Calculated properties

* alpha-Cr2SrO4, neutral V_Cr, 4e (0.25, 0.01, 0.5), Cr-rich environment: r²SCAN+U change of net moment 4 μB
* SnSeS (P63mc), neutral V_Sn, tin-rich environment: r²SCAN+rVV10 (remark: ends as Se on Sn's site beside a vacancy of Se) change of net moment 0.0 μB
* AlInBaTe4 (P4/nbm), neutral V_Ba, barium-rich environment: r²SCAN+rVV10 change of net moment 0.0 μB
* Hf7CeO16 (P1), neutral V_Hf, Wyckoff position 1a at (0.54, 0.52, 0.45), Hf-rich limit: r2SCAN meta-GGA change of net moment 0.0 μB
* silicon(IV) sulfide (P21/c), neutral V_Si, silicon-rich environment: r²SCAN+rVV10 change of net moment 0.0 μB
* Mn2(PO4)Cl (Pna21), neutral Mn vacancy, site 4a at 0.12 0.1 0, Mn-rich: r²SCAN+U change of net moment 3 μB
* Zn3MgS4 (P-43m), neutral V_Mg, magnesium-rich environment: r2SCAN meta-GGA change of net moment 0.0 μB